With r²SCAN+U, we obtain for the (010) surface plane of Sr$_3$NiInO$_6$ in C2/c, no. 15 (terminated by 2 Sr over 2 O, from the bulk band edges) a CBM depth below vacuum of 2.32 eV.
Calculations on chalcopyrite copper thiogallate with LDA yield a lowest zone-center optical phonon frequency (negative if imaginary) of 89.18 cm^-1.